Boltzmann equation in PET-MAD, on a structure that the potential relaxed and DFT didn't run on orthorhombic Li2BeSi5 (P212121, orthorhombic), temperature: 300 finished: share of the lattice thermal conductivity that is tunnelling between modes at 300 K by the Boltzmann equation in a learned potential = 30.53 %, share of the heat-carrying phonons' scattering that is by four-phonon collisions at 300 K by the Boltzmann equation in a learned potential = 13.9 %, free path beyond which half of the heat is carried at 300 K by the Boltzmann equation in a learned potential = 3.6 nm, lattice thermal conductivity along a at 300 K by the Boltzmann equation in a learned potential = 1.45 W/(m K), lattice thermal conductivity along b at 300 K by the Boltzmann equation in a learned potential = 1.50 W/(m K), lattice thermal conductivity along c at 300 K by the Boltzmann equation in a learned potential = 1.17 W/(m K)
r2SCAN+SOC run on rhombohedral BaRh2Cd (R-3m, rhombohedral) finished: calculated band gap = 0.00 eV
r2SCAN+rVV10 run on AgCuTiTe3 (C2/m), (010) surface, ending in AgCuTiTe3 over AgCuTiTe3 finished: surface energy = 0.51 J/m²
r2SCAN run on BaIr2GaGe (I4mm) finished: states at Fermi level with spin-orbit coupling = 0.36 per eV per atom
HSE06 run on Ca3Sc2HfAs6 (C2/m) finished: calculated band gap = 0.00 eV
HSE06 run on hexagonal Zn2Ti3O8 (P63mc, hexagonal) finished: volume = 10.9 Å³ per atom
r2SCAN run on tetragonal LaZnSbO (P4/nmm, tetragonal) finished: field gradient Vzz (O) = 0.076 ×10²¹ V/m², field gradient's asymmetry (O) = 0.00, quadrupole coupling size (O) = 0.047 MHz, highest NQR line (O) = 0.014 MHz
r2SCAN+rVV10 with HSE06 band edges run on rhombohedral hafnium disulphide (R-3m, rhombohedral), P substitutional on S, in the growth that favours it most finished: formation energy with Fermi level at valence band top (charge +3) = 0.61 eV, formation energy with Fermi level at valence band top (charge +2) = 1.36 eV, formation energy with Fermi level at valence band top (charge 0) = 1.91 eV, formation energy with Fermi level at valence band top (charge -1) = 2.62 eV
r2SCAN run on tetragonal Ag4Au4In (I4/mmm, tetragonal) finished: colour CIELAB (L*) = 93, colour CIELAB (a*) = -1, colour CIELAB (b*) = 18, colour CIELAB (C*) = 18
r2SCAN+rVV10 run on FeC2N2Se2 (C2/m) (remark: not the ground state) finished: mean distance from Se to its nearest neighbour = 1.795 Å
PBEsol run on infinite-layer CaCuO2, N substitutional on O, 1 in 16 finished: substitution energy = 4.36 eV
r2SCAN run on trigonal La2Pd4GaSn (P-3m1, trigonal) finished: interband ε2 (3 eV) = 9.6, interband ε2 (5 eV) = 7.8